DFT results

[DFT-HSE06] Ni₆Pd₂Sn₃Sb (space group Pmm2): conventional cell volume (12 atoms) = 191.8 Å³
[DFT-r2SCAN] Hf3ZnN (space group Cmcm): conventional cell volume (20 atoms) = 325.8 Å³, volume per atom = 16.29 Å³
[MACE-MPA-0 (machine-learned potential)] Mg₄La₄BiSb₃O₂ (space group Amm2): conventional cell volume (28 atoms) = 675.2 Å³
[N12] W₂Co₃PtNi₂ (space group Pmm2): conventional cell volume (Z = 1) = 96.50 Å³, volume per atom = 12.06 Å³
[DFT-PBEsol] La₂PtGe₃ (space group Imm2): conventional cell volume = 270.4 Å³, number of atoms in the cell = 12
[PET-OMat-S (machine-learned potential)] Nb₂W₃C₂N₃ (space group Pm): conventional cell volume (Z = 1) = 107.5 Å³
[PET-OMAD-S (machine-learned potential)] LiAlSi (space group F-43m): conventional cell volume (Z = 4) = 205.2 Å³
[DFT-r2SCAN] Ni₄PtSi₃ (space group R3): conventional cell volume (hexagonal axes) = 282.4 Å³, number of atoms in the cell = 24
[r2SCAN+rVV10] Li₅BiI₂ (space group P6₃mc): conventional cell volume = 438.2 Å³, number of atoms in the cell = 16
[EAM (force field)] Fe₃Al (space group I4/mmm): conventional cell volume (Z = 4) = 200.3 Å³
[DFT-r2SCAN] CuAu₂AgIn (space group P3m1): conventional cell volume (Z = 1) = 93.62 Å³
[MACE-MPA-0 (machine-learned potential)] LuTi₂Mn₃ (space group P4/mmm): conventional cell volume (6 atoms) = 92.17 Å³, volume per atom = 15.36 Å³
[DFT-r2SCAN] Be₂SeS (space group P4̄m2): conventional cell volume = 63.30 Å³, number of formula units Z = 1
[rSCAN] Na₂Pt (space group P6₃/mmc): conventional cell volume = 125.1 Å³, number of formula units Z = 2
[rev-vdW-DF2] NiS₂ (space group P3̄m1): conventional cell volume = 45.35 Å³, number of formula units Z = 1
[DFT-HSE06] ZnInAlTe₄ (space group I4̄): conventional cell volume (Z = 2) = 461.2 Å³, volume per atom = 32.94 Å³
[DFT-r2SCAN] CaReF6 (space group R-3): conventional cell volume (hexagonal axes) = 396.0 Å³, number of atoms in the cell = 24
[DFT-r2SCAN] BaCu₂P₂ (space group I4/mmm): conventional cell volume (10 atoms) = 192.6 Å³, volume per atom = 19.26 Å³
[DFT-PBEsol] Ta₄Ru₃Co (space group I4/mmm): conventional cell volume (Z = 2) = 242.1 Å³
[DFT-r2SCAN] Y3InS2 (space group P63/mmc): conventional cell volume = 286.8 Å³, number of formula units Z = 2
[MACE-MPA-0 (machine-learned potential)] vacancy-ordered double perovskite Cs₂TeI₆: conventional cell volume = 1785 Å³, number of atoms in the cell = 36
[r2SCAN+rVV10] Pb₃ZrSn₂O₉ (space group Pmm2): conventional cell volume = 208.2 Å³, number of atoms in the cell = 15
[PET-OMat-S (machine-learned potential)] TiRh2Co (space group C2/m): conventional cell volume (Z = 2) = 107.2 Å³, volume per atom = 13.39 Å³
[DFT-r2SCAN] NaIr₂B₂ (space group Fddd): conventional cell volume (Z = 8) = 570.4 Å³